Computed values

Calculations on RuGd6Si2S14 [P3] with DFT-r2SCAN yield a cell volume V (Z = 1) of 482.8 Å³ and a volume per atom of 20.99 Å³.
Calculations on Cu3Au [P63/mmc] with LAK yield a cell volume V of 111.2 Å³ and a number of formula units Z of 2.
Calculations on V2Ba4O8Te [C2/m] with DFT-r2SCAN yield a cell volume V of 1252 Å³ and a number of atoms in the cell of 60.
Calculations on Cs2TaOCl5 [I4mm] with DFT-PBEsol yield a cell volume V of 526.6 Å³ and a number of atoms in the cell of 18.
Calculations on Al3Ca4Ge [Pmm2] with DFT-r2SCAN yield a cell volume V of 219.4 Å³ and a number of formula units Z of 1.
Calculations on EuGe2O5 [C2/c] with DFT-r2SCAN yield a cell volume V (Z = 4) of 387.5 Å³.
Calculations on Sr2GeO4 (strontium orthogermanate) [I4/mmm] with DFT-r2SCAN yield a cell volume V (Z = 2) of 181.6 Å³ and a volume per atom of 12.97 Å³.
Calculations on YbCuBi [P63mc] with DFT-r2SCAN yield a cell volume V of 138.7 Å³ and a number of atoms in the cell of 6.